DFT results

Q: What does HSE06 give for the Al 2p3/2 XPS peak of ordered In0.5Al0.5P (No. 122)?
A: The EB referred to the valence-band maximum (VBM) is 72.41 eV.

Task: estimate the HSE06 result for the O 1s XPS peak of Bi2TeO6 (No. 64).
Answer: EB referred to the valence-band maximum (VBM) 527.06 eV